DFT results

Calculations on K2Dy4Cu4Se9 (space group C2/m) with r2SCAN meta-GGA yield an elastic constant C46 of -0.1 GPa.

With r²SCAN+rVV10, we obtain for TlHfPS5 (space group P-1, No. 2) an elastic constant C11 of 29.4 GPa, an elastic constant C12 of 9.9 GPa, an elastic constant C13 of 9.7 GPa, an elastic constant C22 of 59.7 GPa, an elastic constant C23 of 11.5 GPa and an elastic constant C33 of 44.5 GPa.

Calculations on Y2NiGe6 (space group Amm2, No. 38) with r2SCAN meta-GGA yield an elastic constant C44 of 63.7 GPa, an elastic constant C55 of 54.1 GPa and an elastic constant C66 of 68.6 GPa.

Calculations on LaPdZn (space group Pnma, No. 62) with r2SCAN meta-GGA yield an elastic constant C11 of 90.5 GPa, an elastic constant C12 of 63.8 GPa, an elastic constant C13 of 54.9 GPa, an elastic constant C22 of 107 GPa, an elastic constant C23 of 88.8 GPa and an elastic constant C33 of 105 GPa.

With r²SCAN+U, we obtain for MgFeO(PO4) (space group Cc, No. 9) an elastic constant C11 of 168 GPa, an elastic constant C12 of 78.2 GPa, an elastic constant C13 of 64.7 GPa, an elastic constant C22 of 264 GPa, an elastic constant C23 of 105 GPa and an elastic constant C33 of 199 GPa.

With r2SCAN meta-GGA, we obtain for Sc3TiTa3N8 (space group R-3m, No. 166) an elastic constant C11 of 517 GPa, an elastic constant C12 of 127 GPa, an elastic constant C13 of 138 GPa, an elastic constant C33 of 447 GPa, an elastic constant C44 of 181 GPa and an elastic constant C14 of -26.2 GPa.

With r2SCAN meta-GGA, we obtain for Fe2Pd7Pt2 (space group P-1) an elastic constant C11 of 309 GPa, an elastic constant C12 of 144 GPa, an elastic constant C13 of 143 GPa, an elastic constant C22 of 287 GPa, an elastic constant C23 of 158 GPa and an elastic constant C33 of 282 GPa.

Calculations on Al2Si4O10(O2) (space group P-1, No. 2) with r²SCAN+rVV10 yield an elastic constant C45 of 5.4 GPa, an elastic constant C46 of 0.4 GPa and an elastic constant C56 of -0.1 GPa.

With r2SCAN meta-GGA, we obtain for MgCu3Zn2 (space group P63/mmc, No. 194) an elastic constant C11 of 189 GPa, an elastic constant C12 of 98.2 GPa, an elastic constant C13 of 58.5 GPa, an elastic constant C33 of 132 GPa and an elastic constant C44 of 45.3 GPa.

Calculations on La3Pt2Sn4 (space group C2/m) with r2SCAN meta-GGA yield an elastic constant C44 of 34.2 GPa, an elastic constant C55 of 35.2 GPa, an elastic constant C66 of 24.4 GPa, an elastic constant C15 of -26.6 GPa, an elastic constant C25 of -19.4 GPa and an elastic constant C35 of -15.8 GPa.

Calculations on Y3Ru2Ga (space group P4/mmm, No. 123) with r2SCAN meta-GGA yield an elastic constant C11 of 175 GPa, an elastic constant C12 of 64.5 GPa, an elastic constant C13 of 65.4 GPa, an elastic constant C33 of 139 GPa, an elastic constant C44 of 43.6 GPa and an elastic constant C66 of 46.1 GPa.

Calculations on Fe2Ga9 (space group P21/c, No. 14) with r2SCAN meta-GGA yield an elastic constant C11 of 137 GPa, an elastic constant C12 of 60.7 GPa, an elastic constant C13 of 24.9 GPa, an elastic constant C22 of 124 GPa, an elastic constant C23 of 70.0 GPa and an elastic constant C33 of 163 GPa.